Calculated properties

Task: estimate the r²SCAN result for La3Au8Sn3 (Immm).
Answer: La 5d projected DOS at the Fermi level (states/eV per La atom) 0.61, La 4f projected DOS at the Fermi level (states/eV per La atom) 0.11, Au 5d projected DOS at the Fermi level (states/eV per Au atom) 0.072, Sn 5s projected DOS at the Fermi level (states/eV per Sn atom) 0.055 and Sn 5p projected DOS at the Fermi level (states/eV per Sn atom) 0.45

Task: estimate the r2SCAN+rVV10 result for MnAuInTe3 (Cmcm).
Answer: Mn 3d projected DOS at the Fermi level (states/eV per Mn atom) 0.19, Au 5d projected DOS at the Fermi level (states/eV per Au atom) 0.12, In 5s projected DOS at the Fermi level (states/eV per In atom) 0.24, In 5p projected DOS at the Fermi level (states/eV per In atom) 0.14, Te 5s projected DOS at the Fermi level (states/eV per Te atom) 0.010 and Te 5p projected DOS at the Fermi level (states/eV per Te atom) 0.35

Q: What does r²SCAN give for NiPd4AlP (P4/mmm)?
A: The Ni 3d projected DOS at the Fermi level (states/eV per Ni atom) is 0.23, the Pd 4d projected DOS at the Fermi level (states/eV per Pd atom) is 0.090, the Al 3p projected DOS at the Fermi level (states/eV per Al atom) is 0.090 and the P 3p projected DOS at the Fermi level (states/eV per P atom) is 0.17.

Q: What does r²SCAN give for ScRu2Ga (P4/mmm, no. 123)?
A: The Sc 3d projected DOS at the Fermi level (states/eV per Sc atom) is 0.20, the Ru 4d projected DOS at the Fermi level (states/eV per Ru atom) is 1.25, the Ga 4s projected DOS at the Fermi level (states/eV per Ga atom) is 0.021 and the Ga 4p projected DOS at the Fermi level (states/eV per Ga atom) is 0.18.

Q: What does r2SCAN+rVV10 give for K2Sc2Sb2O (I4/mmm)?
A: The Sc 3d projected DOS at the Fermi level (states/eV per Sc atom) is 0.025, the Sb 5s projected DOS at the Fermi level (states/eV per Sb atom) is 0.00, the Sb 5p projected DOS at the Fermi level (states/eV per Sb atom) is 0.028 and the O 2p projected DOS at the Fermi level (states/eV per O atom) is 0.003.

Q: What does r²SCAN give for La2Sc2Sn2O (I4/mmm, no. 139)?
A: The La 5d projected DOS at the Fermi level (states/eV per La atom) is 0.36, the La 4f projected DOS at the Fermi level (states/eV per La atom) is 0.063, the Sc 3d projected DOS at the Fermi level (states/eV per Sc atom) is 0.50, the Sn 5s projected DOS at the Fermi level (states/eV per Sn atom) is 0.004, the Sn 5p projected DOS at the Fermi level (states/eV per Sn atom) is 0.14 and the O 2p projected DOS at the Fermi level (states/eV per O atom) is 0.032.

Q: What does r²SCAN give for Au2P3 (C2/m, no. 12)?
A: The Au 5d projected DOS at the Fermi level (states/eV per Au atom) is 0.010 and the P 3p projected DOS at the Fermi level (states/eV per P atom) is 0.010.

Task: estimate the r²SCAN result for Ba3Rh6PtB2 (R-3m, no. 166).
Answer: Ba 5d projected DOS at the Fermi level (states/eV per Ba atom) 0.22, Rh 4d projected DOS at the Fermi level (states/eV per Rh atom) 0.58, Pt 5d projected DOS at the Fermi level (states/eV per Pt atom) 0.31 and B 2p projected DOS at the Fermi level (states/eV per B atom) 0.19

Q: What does r2SCAN+rVV10 give for Y6SbTe3S2 (C2/m, no. 12)?
A: The Y 4d projected DOS at the Fermi level (states/eV per Y atom) is 0.68, the Sb 5s projected DOS at the Fermi level (states/eV per Sb atom) is 0.006, the Sb 5p projected DOS at the Fermi level (states/eV per Sb atom) is 0.091, the Te 5s projected DOS at the Fermi level (states/eV per Te atom) is 0.004, the Te 5p projected DOS at the Fermi level (states/eV per Te atom) is 0.073 and the S 3p projected DOS at the Fermi level (states/eV per S atom) is 0.031.

Task: estimate the r²SCAN result for Nb2PdCu (P4/mmm, no. 123).
Answer: Nb 4d projected DOS at the Fermi level (states/eV per Nb atom) 0.91, Pd 4d projected DOS at the Fermi level (states/eV per Pd atom) 0.27 and Cu 3d projected DOS at the Fermi level (states/eV per Cu atom) 0.15

Q: What does r2SCAN+rVV10 give for Y2AgTe (Cmcm, no. 63)?
A: The Y 4d projected DOS at the Fermi level (states/eV per Y atom) is 0.86, the Ag 4d projected DOS at the Fermi level (states/eV per Ag atom) is 0.051, the Te 5s projected DOS at the Fermi level (states/eV per Te atom) is 0.006 and the Te 5p projected DOS at the Fermi level (states/eV per Te atom) is 0.088.

Task: estimate the r²SCAN result for Zr2Co3Al (P63/mmc).
Answer: Zr 4d projected DOS at the Fermi level (states/eV per Zr atom) 0.74, Co 3d projected DOS at the Fermi level (states/eV per Co atom) 0.74 and Al 3p projected DOS at the Fermi level (states/eV per Al atom) 0.36

Q: What does r²SCAN give for AgSn2 (I4/mmm, no. 139)?
A: The Ag 4d projected DOS at the Fermi level (states/eV per Ag atom) is 0.048, the Sn 5s projected DOS at the Fermi level (states/eV per Sn atom) is 0.091 and the Sn 5p projected DOS at the Fermi level (states/eV per Sn atom) is 0.41.

Q: What does r²SCAN give for Mg2RhAu (Fm-3m)?
A: The Rh 4d projected DOS at the Fermi level (states/eV per Rh atom) is 0.93 and the Au 5d projected DOS at the Fermi level (states/eV per Au atom) is 0.14.

Task: estimate the r²SCAN result for VCuZn (Cmme, no. 67).
Answer: V 3d projected DOS at the Fermi level (states/eV per V atom) 0.95, Cu 3d projected DOS at the Fermi level (states/eV per Cu atom) 0.17 and Zn 3d projected DOS at the Fermi level (states/eV per Zn atom) 0.008

Task: estimate the r²SCAN result for Sc4MgGa3 (R-3m, no. 166).
Answer: Sc 3d projected DOS at the Fermi level (states/eV per Sc atom) 0.81, Ga 4s projected DOS at the Fermi level (states/eV per Ga atom) 0.015 and Ga 4p projected DOS at the Fermi level (states/eV per Ga atom) 0.16

Task: estimate the r²SCAN result for NbGa2Al (I-4m2, no. 119).
Answer: Nb 4d projected DOS at the Fermi level (states/eV per Nb atom) 0.39, Ga 4s projected DOS at the Fermi level (states/eV per Ga atom) 0.001, Ga 4p projected DOS at the Fermi level (states/eV per Ga atom) 0.023 and Al 3p projected DOS at the Fermi level (states/eV per Al atom) 0.022

Task: estimate the r2SCAN+rVV10 result for LaBi3 (I4/mmm, no. 139).
Answer: La 5d projected DOS at the Fermi level (states/eV per La atom) 0.44, La 4f projected DOS at the Fermi level (states/eV per La atom) 0.19, Bi 6s projected DOS at the Fermi level (states/eV per Bi atom) 0.036 and Bi 6p projected DOS at the Fermi level (states/eV per Bi atom) 0.58

Task: estimate the r²SCAN result for HfZrPd3 (C2/m, no. 12).
Answer: Hf 5d projected DOS at the Fermi level (states/eV per Hf atom) 0.87, Zr 4d projected DOS at the Fermi level (states/eV per Zr atom) 0.98 and Pd 4d projected DOS at the Fermi level (states/eV per Pd atom) 0.18

Task: estimate the r²SCAN result for Sr2Pd5Si3 (Ibam, no. 72).
Answer: Sr 4d projected DOS at the Fermi level (states/eV per Sr atom) 0.35, Pd 4d projected DOS at the Fermi level (states/eV per Pd atom) 0.24 and Si 3p projected DOS at the Fermi level (states/eV per Si atom) 0.53

Q: What does r²SCAN give for Zr9Mo4Ir (P63/mmc)?
A: The Zr 4d projected DOS at the Fermi level (states/eV per Zr atom) is 0.80, the Mo 4d projected DOS at the Fermi level (states/eV per Mo atom) is 0.75 and the Ir 5d projected DOS at the Fermi level (states/eV per Ir atom) is 0.29.

Q: What does r²SCAN give for Ca3ScSe4 (Cmmm, no. 65)?
A: The Ca 3d projected DOS at the Fermi level (states/eV per Ca atom) is 0.23, the Sc 3d projected DOS at the Fermi level (states/eV per Sc atom) is 1.52 and the Se 4p projected DOS at the Fermi level (states/eV per Se atom) is 0.034.

Q: What does r²SCAN give for Zr4AsN2S (P-6m2, no. 187)?
A: The Zr 4d projected DOS at the Fermi level (states/eV per Zr atom) is 0.70, the As 4s projected DOS at the Fermi level (states/eV per As atom) is 0.010, the As 4p projected DOS at the Fermi level (states/eV per As atom) is 0.18, the N 2p projected DOS at the Fermi level (states/eV per N atom) is 0.077 and the S 3p projected DOS at the Fermi level (states/eV per S atom) is 0.086.

Q: What does r²SCAN give for BaPd3AsP (Cmcm)?
A: The Ba 5d projected DOS at the Fermi level (states/eV per Ba atom) is 0.36, the Pd 4d projected DOS at the Fermi level (states/eV per Pd atom) is 0.27, the As 4s projected DOS at the Fermi level (states/eV per As atom) is 0.098, the As 4p projected DOS at the Fermi level (states/eV per As atom) is 0.35 and the P 3p projected DOS at the Fermi level (states/eV per P atom) is 0.60.